Calculated properties

With r²SCAN, we obtain for U3Fe4Ge4 [No. 71] a mean U Bader volume of 21.0 Å³, a mean Fe Bader volume of 13.5 Å³ and a mean Ge Bader volume of 19.3 Å³.

With r²SCAN, we obtain for HfZrMo2 [Fm-3m] (remark: doubtful) a ρ(300 K) of 46.4 μΩ·cm.

With r²SCAN, we obtain for YNi2Te3 [P21/m] an unscreened intraband plasma energy of 2.84 eV, a smallest principal Drude plasma energy ħω_p of 1.76 eV, a first (lowest) plasmon energy of 16.53 eV, an αs (opaque sample) of 55 %, a daylight transmission at 10 nm thickness of 49 % and a width of the photon-energy range with hyperbolic dispersion of 0.00 eV.

With r²SCAN, we obtain for AgAu2Zn2 [No. 12] a stiffness matrix element C46 of -7.1 GPa.

Calculations on Ba2LuO3F [P4/nmm] with HSE06 yield a ΔEf of -3.31 eV atom⁻¹.

Calculations on M'-lutetium tantalate with r²SCAN yield a highest phonon frequency ω_max of 834 cm⁻¹, a highest long-wavelength LO phonon frequency ωLO of 830 cm⁻¹, a first moment of the normalized phonon density of states of 361 cm⁻¹, a Debye temperature from the mean phonon frequency of 693 K, a largest gap in the phonon spectrum of 0 cm⁻¹ and a zero-point energy of 67.2 meV/atom.

Calculations on CaVSi2O7 [No. 5] with r2SCAN+U yield an upper bound on the polarization switching barrier of 555 meV/atom.

Calculations on trivanadium heptoxide (V3O7) [No. 59] (at 300 K) with r2SCAN+U+rVV10 yield a lattice contribution to the thermal conductivity along a within one grain of size 100 nm of 7.4 W/(m K), a phonon thermal conductivity in the b direction inside one 100 nm grain of 5.1 W/(m K) and a phonon thermal conductivity in the c direction inside one 100 nm grain of 3.0 W/(m K).

With r2SCAN+rVV10, we obtain for InSnTe3 [No. 162] an incompressibility K of 21.7 GPa.

With PET-OMat-S (machine-learned potential), we obtain for AgCuZnPbSe4 [No. 82] an elastic constant C44 of 21.29 GPa, a Poisson's ratio (Voigt–Reuss–Hill average) of 0.363, a vL (polycrystal) of 3.356 km s⁻¹, an isotropic aggregate VS of 1.556 km s⁻¹ and a θD from the mean sound velocity of 175.5 K.

Calculations on NaCrSeS [No. 160] with r²SCAN yield a r.m.s. amplitude of thermal vibration of Na along the c-axis at T = 298 K of 0.117 Å, a Na RMS displacement ⊥ c at 298 K of 0.126 Å, a r.m.s. amplitude of thermal vibration of Cr along the c-axis at T = 298 K of 0.085 Å, a Cr RMS displacement ⊥ c at 298 K of 0.073 Å, a r.m.s. amplitude of thermal vibration of Se along the c-axis at T = 298 K of 0.086 Å and a Se RMS displacement ⊥ c at 298 K of 0.081 Å.

Calculations on Mg2CoSn [No. 194] with r²SCAN yield a minimum Co–Sn interatomic distance of 2.55 Å and a minimum Mg–Co interatomic distance of 2.82 Å.

With PBEsol + SOC, we obtain for hafnium indium carbide MAX phase [No. 194] an a-axis plasma energy of 4.7 eV and a plasma frequency ωp along c of 1.9 eV.

With HSE06 + SOC, we obtain for the Al0.1875Ga0.8125As/Ge heterojunction, strained to GaAs (110) a ΔEv (first layer relative to the second layer) of -0.722 eV, a calculated band gap Eg of the first layer of 1.534 eV and a calculated band gap Eg of the second layer of 0.711 eV.

Calculations on Cs2KScSb2 [No. 72] with r2SCAN+rVV10 yield a ΔEf of -0.82 eV atom⁻¹.

With r²SCAN, we obtain for the (100) face of TiPdSi [No. 62] (top layer Ti, then Pd) a direction-averaged surface stress (tensile positive) of -1.1 N/m.

Calculations on a neutral In vacancy in Sr3RhIn3Sn2 [P31m] (27-atom cell) with rev-vdW-DF2 (remark: doubtful: the average over energy may be far from the value at the Fermi level itself, and can even change the other way) yield a DOS within ~0.4 eV of EF of 0.571 states/eV per atom.

Calculations on F on S's site in AgZn3GaS5 [P1] (site 1a at 0.1 0.13 0.4, in the growth that favours it most) with r2SCAN with HSE06 band edges yield a formation energy with the Fermi level at midgap of 1.48 eV.

Calculations on Mg3FeO4 [No. 69] with r2SCAN+U yield an energy separation to the next valence band of the same spin of 1.09 eV.

Calculations on SrPdAl5 [No. 123] with r²SCAN yield a reflectance dip wavelength of 720 nm and a reflectance at the dip minimum of 58 %.

With r²SCAN, we obtain for Ca2Pd3AuIn2 [P3m1] a resistivity × MFP, worst axis of 19.8 ×10⁻¹⁶ Ω m².

With HSE06 + SOC, we obtain for electrons in SrCaZnSbP [Cmc21] a maximum power factor per unit relaxation time (PF/τ) at 300 K of 6.2 ×10¹⁰ W/(m K² s), a maximum power factor per unit relaxation time (PF/τ) at 600 K of 13 ×10¹⁰ W/(m K² s) and a maximum power factor per unit relaxation time (PF/τ) at 900 K of 19 ×10¹⁰ W/(m K² s).

With r²SCAN, we obtain for Hf3Co2Ga4 [No. 174] a minimum Co–Ga interatomic distance of 2.47 Å, a dNN(Ga–Ga) of 2.58 Å and a minimum Hf–Co interatomic distance of 2.67 Å.

Calculations on NiAuAl [No. 107] with r²SCAN yield an optical absorption per unit volume of a small spherical particle in water between 400 and 700 nm of 23 μm²/μm³ and an optical absorption per unit volume of a small spherical particle in water between 700 and 1350 nm of 5.0 μm²/μm³.